First-principles data

[DFT (PBEsol)] trigonal NiCo4Ru in P3m1: volume of the conventional unit cell = 65.78 Å³, number of atoms in the cell = 6
[HSE06 hybrid DFT] HfNb2N in P4/nmm: cell volume V = 120.2 Å³, number of formula units Z = 2
[r2SCAN meta-GGA] orthorhombic GaPtY in Pnma: cell volume V (12 atoms) = 233.3 Å³
[PET-MAD-S 1.6 (machine-learned potential)] tetragonal beryllium telluride in P42/mnm: cell volume (Z = 4) = 190.4 Å³
[DFT (PBEsol)] cubic Ti2In2O7 in Fd-3m: conventional cell volume (Z = 8) = 979.4 Å³
[HSE06 hybrid DFT] rhombohedral TlInB2O6 in R32: cell volume (hexagonal axes) = 657.0 Å³, number of formula units Z = 6
[r²SCAN+rVV10] cubic Co4MnSc in F-43m: unit-cell volume = 307.3 Å³, number of formula units Z = 4, volume per atom = 12.80 Å³
[r2SCAN meta-GGA] rhombohedral ZnCu2CdSc4 in R-3m: unit cell volume (hexagonal axes, 24 atoms) = 446.2 Å³